Computed values

1. AuNi3 (space group Pm-3m), on the lattice of AuCu3: DFT (r2SCAN) average distance from each atom to its closest neighbor 2.641 Å, mean bond length between the Ni site and its 12 nearest neighbours 2.641 Å
2. ordered Mg$_{1.5}$Cd$_{0.5}$Hf$_2$Ni$_3$ (space group Pm, #6), lattice fixed to that of Mg$_3$CdHf$_4$Pt$_6$: DFT (r2SCAN) average distance from each atom to its closest neighbor 2.705 Å, d$_{avg}$ (Ni site to first-shell neighbours) 2.888 Å
3. Ge5 Se6 (space group R-3m, #166), lattice fixed to that of Ge$_5$Te$_6$: rev-vdW-DF2 average distance from each atom to its closest neighbor 2.720 Å, d$_{avg}$ (Se site to first-shell neighbours) 2.844 Å
4. V2IrC (space group P63/mmc), (11-20) surface, 5.6 Å film: DFT (r2SCAN) average distance from each atom to its closest neighbor 2.106 Å, slab thickness between the outermost nuclei 4.539 Å, smallest interatomic separation 1.963 Å